Formula, Symmetry, Method, RPA surface energy [J m-2]
Tm₃CdN, "Pm-3m, cubic", "RPA on RPBE's orbitals, for r²SCAN's lowest face", 1.30
LaPd₂Ga₃, "P6/mmm, hexagonal", "RPA on RPBE's orbitals, for r²SCAN's lowest face", 1.36